First-principles data

Compound  Symmetry  Method  Remark  Result
Zn2HfSnO6  #146  HSE06  -  cell volume (hexagonal axes) 345.7 Å³; number of atoms in the cell 30
Mg2SeS  #115  HSE06  -  cell volume 97.51 Å³; number of formula units Z 1
Ca7SiN6  #60  r2SCAN  -  cell volume 850.1 Å³; number of formula units Z 4; volume per atom 15.18 Å³
Tl2Hg3Te4  #15  LDA  -  cell volume (36 atoms) 1070 Å³
TiTa2NbO8  Immm  PBEsol  doubtful: the cell isn't fully relaxed  cell volume (Z = 2) 273.7 Å³; volume per atom 11.41 Å³
TaNb2O6  #136  PET-OMat-S (machine-learned potential)  -  cell volume (Z = 2) 221.2 Å³
Sc4AuAl3  #123  r2SCAN  -  cell volume 154.6 Å³; number of atoms in the cell 8
ZrMoO5  #6  r2SCAN  -  cell volume (Z = 1) 95.01 Å³
AuPd2FeGe2  Pnma  PBE  -  cell volume 369.6 Å³; number of formula units Z 4
Sr5GeP2  #15  r2SCAN  -  cell volume 1029 Å³; number of formula units Z 4; volume per atom 32.17 Å³
CsPSeS2  #71  r2SCAN+rVV10  -  cell volume (20 atoms) 602.4 Å³; volume per atom 30.12 Å³
ZrAg2Si2  #139  r2SCAN  -  cell volume (Z = 2) 170.0 Å³
Na3TbHfO5  #13  r2SCAN  -  cell volume (Z = 4) 521.6 Å³; volume per atom 13.04 Å³
In3AsSe3  #160  r2SCANh  -  cell volume (hexagonal axes) 608.2 Å³; number of formula units Z 3
YScSe2  #8  AM05  -  cell volume (Z = 2) 172.2 Å³
MgMnZn4Sn6Sb3As9  #1  r2SCAN+rVV10  -  cell volume 649.0 Å³; number of formula units Z 1
Sc2In2YN5  #12  r2SCAN  -  cell volume (Z = 2) 250.7 Å³
BaZn2As2  P-3m1  r2SCAN+rVV10  -  cell volume (Z = 1) 118.6 Å³
La3ScAl8  #160  r2SCAN  -  cell volume (hexagonal axes) 768.2 Å³; number of atoms in the cell 36; volume per atom 21.34 Å³
CoPt6In  P4/mmm  PBEsol  not the ground state  cell volume 120.2 Å³; number of formula units Z 1
Rh7Li  #225  PET-OMat-S (machine-learned potential)  -  cell volume (Z = 4) 440.4 Å³
GdZn3N3  #194  r2SCAN  -  cell volume (14 atoms) 175.3 Å³
arsenic triselenide  #12  PET-MAD-S 1.6+D3(BJ) (machine-learned potential)  -  cell volume (Z = 4) 485.8 Å³; volume per atom 24.29 Å³
CsRb2BiF6  #146  rMS-RPBEl  -  cell volume (hexagonal axes, Z = 3) 773.5 Å³